Computed values

Calculations on CuAlTeSe (space group Cc) (at 600 K) with DFT (r2SCAN) yield a force from third-order IFCs as % of that from second-order IFCs at classical thermal displacements of 28, a % of heat-carrying phonon scattering from 4ph processes of 22 and a percentage contribution of tunneling to thermal conductivity of 5.

Calculations on As1 Cr1 O6 Ti1 (space group P3̄1c) (at 300 K) with r²SCAN+U yield a force from third-order IFCs as % of that from second-order IFCs at classical thermal displacements of 12, a % of heat-carrying phonon scattering from 4ph processes of 3 and a percentage contribution of tunneling to thermal conductivity of 3.

Calculations on Ba2 S8 Zr3 (space group C2/m) (at 600 K) with r²SCAN+rVV10 yield a force from third-order IFCs as % of that from second-order IFCs at classical thermal displacements of 27, a % of heat-carrying phonon scattering from 4ph processes of 11 and a percentage contribution of tunneling to thermal conductivity of 21.

With DFT (r2SCAN), we obtain for LiZnPO4 (space group Pna21) (at 300 K) a force from third-order IFCs as % of that from second-order IFCs at classical thermal displacements of 14, a % of heat-carrying phonon scattering from 4ph processes of 12 and a percentage contribution of tunneling to thermal conductivity of 3.

With r²SCAN+U, we obtain for In2 O5 V1 (space group Pna2₁) (at 300 K) a force from third-order IFCs as % of that from second-order IFCs at classical thermal displacements of 16, a % of heat-carrying phonon scattering from 4ph processes of 4 and a percentage contribution of tunneling to thermal conductivity of 13.

Calculations on Cd1 Mg2 O4 Zn1 (space group I4̄2m) (at 300 K) with DFT (r2SCAN) yield a force from third-order IFCs as % of that from second-order IFCs at classical thermal displacements of 20, a % of heat-carrying phonon scattering from 4ph processes of 7 and a percentage contribution of tunneling to thermal conductivity of 1.

With r²SCAN+rVV10, we obtain for O7 S1 Te2 (space group Pmn2₁) (at 300 K) a force from third-order IFCs as % of that from second-order IFCs at classical thermal displacements of 13, a % of heat-carrying phonon scattering from 4ph processes of 15 and a percentage contribution of tunneling to thermal conductivity of 15.

With DFT (r2SCAN), we obtain for calcite-type AlBO3 (space group R-3c) (at 600 K) a force from third-order IFCs as % of that from second-order IFCs at classical thermal displacements of 16, a % of heat-carrying phonon scattering from 4ph processes of 7 and a percentage contribution of tunneling to thermal conductivity of 5.

Calculations on olivine-type NaLuSiO₄ (at 600 K) with DFT (r2SCAN) yield a force from third-order IFCs as % of that from second-order IFCs at classical thermal displacements of 20, a % of heat-carrying phonon scattering from 4ph processes of 9 and a percentage contribution of tunneling to thermal conductivity of 13.

With DFT (r2SCAN), we obtain for YCuW2O8 (space group P2/c) (at 300 K) a force from third-order IFCs as % of that from second-order IFCs at classical thermal displacements of 16, a % of heat-carrying phonon scattering from 4ph processes of 14 and a percentage contribution of tunneling to thermal conductivity of 29.

Calculations on Br9 Cs3 Nb2 (space group P6₃/mmc) (at 300 K) with r²SCAN+rVV10 yield a force from third-order IFCs as % of that from second-order IFCs at classical thermal displacements of 22, a % of heat-carrying phonon scattering from 4ph processes of 14 and a percentage contribution of tunneling to thermal conductivity of 20.

Calculations on Ac2(CN2)S2 (space group C2/m) (at 300 K) with DFT (r2SCAN) yield a force from third-order IFCs as % of that from second-order IFCs at classical thermal displacements of 16, a % of heat-carrying phonon scattering from 4ph processes of 6 and a percentage contribution of tunneling to thermal conductivity of 2.

Calculations on Li14P2O3N6 (space group P-3) (at 600 K) with DFT (r2SCAN) yield a force from third-order IFCs as % of that from second-order IFCs at classical thermal displacements of 23, a % of heat-carrying phonon scattering from 4ph processes of 9 and a percentage contribution of tunneling to thermal conductivity of 32.

Calculations on Ga1 Mn1 O6 Te1 (space group C2/c) (at 300 K) with r²SCAN+U yield a force from third-order IFCs as % of that from second-order IFCs at classical thermal displacements of 13, a % of heat-carrying phonon scattering from 4ph processes of 4 and a percentage contribution of tunneling to thermal conductivity of 5.

Calculations on Ge1 Nb1 Rh1 (space group F4̄3m) (at 300 K) with DFT (r2SCAN) yield a force from third-order IFCs as % of that from second-order IFCs at classical thermal displacements of 12, a % of heat-carrying phonon scattering from 4ph processes of 5 and a percentage contribution of tunneling to thermal conductivity of 0.00.

Calculations on Ge2 S3 (space group Pnma) (at 300 K) with r²SCAN+rVV10 yield a force from third-order IFCs as % of that from second-order IFCs at classical thermal displacements of 15, a % of heat-carrying phonon scattering from 4ph processes of 6 and a percentage contribution of tunneling to thermal conductivity of 5.